C-type Y2O3, Ca-on-Y substitution next to a Ge-on-Y substitution
functional: HSE06
remark: some electrons of Ca_Y–Ge_Y(-4) may be the host's own; some electrons of Ge_Y(-3) may be the host's own
binding energy of the complex for Ca(Y)^- + Ge(Y)^3- -> (Ca(Y)-Ge(Y))^4- (isolated defects minus complex): -0.64 eV

monoclinic HfO2 (P21/c, No. 14), S-on-O substitution next to an interstitial Cu atom
functional: r2SCAN
remark: S_O–Cu_i(+7) may not be converged; the host may rearrange around S_O–Cu_i(+7); a level of S_O–Cu_i may be missing
binding energy of the complex for S(O)^4+ + Cu(i)^3+ -> (S(O)-Cu(i))^7+ (isolated defects minus complex): -1.74 eV

low quartz (SiO2), C-on-O substitution next to a Ga-on-Si substitution
functional: HSE06
remark: C_O–Ga_Si(+3) can rearrange into a lower defect; C_O–Ga_Si(+3) may not be converged; C_O–Ga_Si can rearrange into a lower defect; the host may rearrange around C_O–Ga_Si(+3)
binding energy of the complex for C(O)^2+ + Ga(Si)^+ -> (C(O)-Ga(Si))^3+ (isolated defects minus complex): 6.16 eV

HfZrO4 (Pc), La on Zr's site next to W on Hf's site, an ordered alloy
functional: PBE0
binding energy of the complex for La(Zr)^0 + W(Hf)^2+ -> (La(Zr)-W(Hf))^2+ (isolated defects minus complex): 0.30 eV
binding energy of the complex for La(Zr)^- + W(Hf)^2+ -> (La(Zr)-W(Hf))^+ (isolated defects minus complex): 0.62 eV
binding energy of the complex for La(Zr)^- + W(Hf)^+ -> (La(Zr)-W(Hf))^0 (isolated defects minus complex): 0.49 eV
binding energy of the complex for La(Zr)^- + W(Hf)^0 -> (La(Zr)-W(Hf))^- (isolated defects minus complex): 0.18 eV
binding energy of the complex for La(Zr)^- + W(Hf)^- -> (La(Zr)-W(Hf))^2- (isolated defects minus complex): 0.02 eV
binding energy of the complex for La(Zr)^- + W(Hf)^2- -> (La(Zr)-W(Hf))^3- (isolated defects minus complex): 0.11 eV

ZnGaInO4 (P2/m, No. 10), W-on-In substitution next to antisite Zn on the Ga sublattice, ordered alloy phase
functional: r2SCAN
binding energy of the complex for W(In)^2+ + Zn(Ga)^- -> (W(In)-Zn(Ga))^+ (isolated defects minus complex): 0.62 eV
binding energy of the complex for W(In)^+ + Zn(Ga)^- -> (W(In)-Zn(Ga))^0 (isolated defects minus complex): 0.32 eV

4H-SiC (P63mc, No. 186), Ge-on-Si substitution next to an O-on-C substitution
functional: HSE06
binding energy of the complex for Ge(Si)^0 + O(C)^2+ -> (Ge(Si)-O(C))^2+ (isolated defects minus complex): 0.11 eV
binding energy of the complex for Ge(Si)^0 + O(C)^+ -> (Ge(Si)-O(C))^+ (isolated defects minus complex): 0.38 eV
binding energy of the complex for Ge(Si)^0 + O(C)^0 -> (Ge(Si)-O(C))^0 (isolated defects minus complex): 0.52 eV

monoclinic ZrO2, Mg-on-Zr substitution next to a Sr-on-Zr substitution
functional: r2SCAN
remark: the host may rearrange around Mg_Zr–Sr_Zr(-2)
binding energy of the complex for Mg(Zr)^0 + Sr(Zr)^2- -> (Mg(Zr)-Sr(Zr))^2- (isolated defects minus complex): 1.25 eV

β-Si3N4, antisite Si on the N sublattice next to an interstitial O atom
functional: HSE06
remark: Si_N–O_i(+1) can rearrange into a lower defect; the host may rearrange around Si_N–O_i(+1); Si_N–O_i can rearrange into a lower defect
binding energy of the complex for Si(N)^+ + O(i)^0 -> (Si(N)-O(i))^+ (isolated defects minus complex): 2.87 eV

hafnon (HfSiO4), F-on-O substitution next to a N-on-O substitution
functional: r2SCAN
binding energy of the complex for F(O)^+ + N(O)^2+ -> (F(O)-N(O))^3+ (isolated defects minus complex): -0.50 eV
binding energy of the complex for F(O)^+ + N(O)^+ -> (F(O)-N(O))^2+ (isolated defects minus complex): -0.24 eV
binding energy of the complex for F(O)^+ + N(O)^0 -> (F(O)-N(O))^+ (isolated defects minus complex): 0.22 eV
binding energy of the complex for F(O)^+ + N(O)^- -> (F(O)-N(O))^0 (isolated defects minus complex): 0.68 eV

diamond cubic Si (Fd-3m), P on Si's site next to interstitial O
functional: HSE06
binding energy of the complex for Fermi level at the valence band maximum (isolated defects minus complex): 0.23 eV
binding energy of the complex for Fermi level in the middle of the gap (isolated defects minus complex): 0.23 eV
binding energy of the complex for Fermi level at the conduction band minimum (isolated defects minus complex): 0.23 eV
binding energy of the complex for neutral pair from neutral constituents (isolated defects minus complex): 0.23 eV

rutile GeO2, F-on-O substitution next to an interstitial H atom
functional: r2SCAN
binding energy of the complex for F(O)^+ + H(i)^+ -> (F(O)-H(i))^2+ (isolated defects minus complex): -0.29 eV

theta-Al2O3, Mg-on-Al substitution next to an interstitial H atom
functional: HSE06
binding energy of the complex for Mg(Al)^0 + H(i)^+ -> (Mg(Al)-H(i))^+ (isolated defects minus complex): 0.45 eV
binding energy of the complex for Mg(Al)^- + H(i)^+ -> (Mg(Al)-H(i))^0 (isolated defects minus complex): 0.86 eV
binding energy of the complex for Mg(Al)^- + H(i)^- -> (Mg(Al)-H(i))^2- (isolated defects minus complex): -0.41 eV